triclinic CuDy₂O₁₄S₂Te₂ (P-1)
functional: r2SCAN meta-GGA
mean on site force constant (Dy): 209 N/m
mean on site force constant (Cu): 206 N/m
mean on site force constant (Te): 462 N/m
mean on site force constant (S): 1232 N/m
mean on site force constant (O): 302 N/m

hexagonal AsKZn (P-6m2)
functional: r2SCAN+rVV10
mean on site force constant (K): 31 N/m
mean on site force constant (Zn): 107 N/m
mean on site force constant (As): 122 N/m

orthorhombic Ge₂LaPt (Cmcm)
functional: r2SCAN meta-GGA
mean on site force constant (La): 88 N/m
mean on site force constant (Pt): 163 N/m
mean on site force constant (Ge): 126 N/m

Y2FeO5 (Pnma)
functional: r2SCAN+U
mean on site force constant (Y): 196 N/m
mean on site force constant (Fe): 383 N/m
mean on site force constant (O): 172 N/m

Zn2(TeO3)F2 (Pnma)
functional: r2SCAN meta-GGA
mean on site force constant (Zn): 142 N/m
mean on site force constant (Te): 494 N/m
mean on site force constant (O): 225 N/m
mean on site force constant (F): 82 N/m

trigonal GeInTe₃ (P-31m)
functional: r2SCAN+rVV10
mean on site force constant (In): 69 N/m
mean on site force constant (Ge): 185 N/m
mean on site force constant (Te): 90 N/m

tetragonal La₂O₅Se₂Zr₂ (I4/mmm)
functional: r2SCAN meta-GGA
mean on site force constant (La): 159 N/m
mean on site force constant (Zr): 357 N/m
mean on site force constant (O): 168 N/m
mean on site force constant (Se): 106 N/m

BaAgAuGeSe4 (C2)
functional: r2SCAN+rVV10
mean on site force constant (Ag): 60 N/m
mean on site force constant (Ba): 50 N/m
mean on site force constant (Au): 98 N/m
mean on site force constant (Ge): 211 N/m
mean on site force constant (Se): 114 N/m

αII-O₅PV
functional: r2SCAN+rVV10
mean on site force constant (V): 632 N/m
mean on site force constant (P): 928 N/m
mean on site force constant (O): 346 N/m

orthorhombic S₃ScY (Pnma)
functional: r2SCAN meta-GGA
mean on site force constant (Y): 111 N/m
mean on site force constant (Sc): 146 N/m
mean on site force constant (S): 115 N/m

In2Se2S (I41md)
functional: r2SCAN+rVV10
mean on site force constant (In): 153 N/m
mean on site force constant (Se): 120 N/m
mean on site force constant (S): 112 N/m

orthorhombic CrMnO₈Sb₂ (Cmmm)
functional: r2SCAN+U
mean on site force constant (Mn): 312 N/m
mean on site force constant (Cr): 328 N/m
mean on site force constant (Sb): 573 N/m
mean on site force constant (O): 247 N/m

Lu6WO12 (R-3)
functional: r2SCAN meta-GGA
mean on site force constant (Lu): 251 N/m
mean on site force constant (W): 550 N/m
mean on site force constant (O): 205 N/m

trigonal Br₉Cs₃Sb₂ (P-3m1)
functional: r2SCAN+rVV10
mean on site force constant (Cs): 15 N/m
mean on site force constant (Sb): 131 N/m
mean on site force constant (Br): 43 N/m

monoclinic KPrS₄Si (P2₁)
functional: r2SCAN+rVV10
mean on site force constant (K): 25 N/m
mean on site force constant (Pr): 130 N/m
mean on site force constant (Si): 325 N/m
mean on site force constant (S): 139 N/m

tetragonal GeO₄Th (I4₁/a)
functional: r2SCAN meta-GGA
mean on site force constant (Th): 286 N/m
mean on site force constant (Ge): 527 N/m
mean on site force constant (O): 219 N/m

triclinic CrN₃Sr₂ (P-1)
functional: r2SCAN meta-GGA
mean on site force constant (Sr): 105 N/m
mean on site force constant (Cr): 637 N/m
mean on site force constant (N): 223 N/m

monoclinic H₂MgO₈S₂ (P2₁/c)
functional: r2SCAN meta-GGA
mean on site force constant (Mg): 155 N/m
mean on site force constant (H): 240 N/m
mean on site force constant (S): 1309 N/m
mean on site force constant (O): 426 N/m

Rb2In3 (I4/mmm)
functional: r2SCAN meta-GGA
mean on site force constant (Rb): 18 N/m
mean on site force constant (In): 68 N/m

tetragonal GeInO₆Sb (P4₂nm)
functional: r2SCAN meta-GGA
mean on site force constant (In): 320 N/m
mean on site force constant (Ge): 363 N/m
mean on site force constant (Sb): 556 N/m
mean on site force constant (O): 252 N/m

monoclinic K₂S₃Te (P2₁/c)
functional: r2SCAN+rVV10
mean on site force constant (K): 36 N/m
mean on site force constant (Te): 221 N/m
mean on site force constant (S): 95 N/m

rhombohedral N₃ScW (R3c)
functional: r2SCAN meta-GGA
mean on site force constant (Sc): 173 N/m
mean on site force constant (W): 509 N/m
mean on site force constant (N): 257 N/m

B1 FNa
functional: r2SCAN meta-GGA
mean on site force constant (Na): 72 N/m
mean on site force constant (F): 71 N/m

cubic Bi₁₂GeO₂₀ (I23)
functional: r2SCAN meta-GGA
mean on site force constant (Bi): 221 N/m
mean on site force constant (Ge): 531 N/m
mean on site force constant (O): 157 N/m